DFT results

According to DFT (r2SCAN), the 121Sb Mössbauer spectrum of YCuSb2 in P4/nmm has a mean isomer shift against InSb of 0.20 mm/s.